DFT results

formula	symmetry	functional	result
Ga4P3Bi	No. 38	CHGNet 0.3.0+D3(BJ) (machine-learned potential)	unit cell volume 354.4 Å³; number of atoms in the cell 16; volume per atom 22.15 Å³
GaW4Ta2B7	No. 5	PET-OMAD-S (machine-learned potential)	unit cell volume (28 atoms) 294.7 Å³; volume per atom 10.52 Å³
LaY2Al	P4/mmm	r²SCAN	unit cell volume (Z = 1) 117.6 Å³
FeSi-type RuGe	-	GGA-PBEsol	unit cell volume (Z = 4) 115.4 Å³
In5PAs2Sb2	C2/m	vdW-DF-cx	unit cell volume (20 atoms) 499.2 Å³; volume per atom 24.96 Å³
WTiN2	No. 123	r²SCAN	unit cell volume (Z = 1) 39.16 Å³
L21 SnTiCo2	-	rev-vdW-DF2	unit cell volume (16 atoms) 221.3 Å³
ternary skutterudite Ge3Ir2S3	-	r²SCAN	unit cell volume (hexagonal axes, 96 atoms) 1739 Å³
rock-salt titanium nitride	No. 225	MEAM (force field)	unit cell volume (8 atoms) 76.33 Å³
Pb4MgTeS3Se	No. 8	r²SCAN	unit cell volume 544.6 Å³; number of atoms in the cell 20; volume per atom 27.23 Å³
Bi2Sr2Ba2I	No. 166	r2SCAN+rVV10	unit cell volume (hexagonal axes) 915.6 Å³; number of atoms in the cell 21
AuAgW16	No. 12	GGA-PBEsol	unit cell volume 571.5 Å³; number of atoms in the cell 36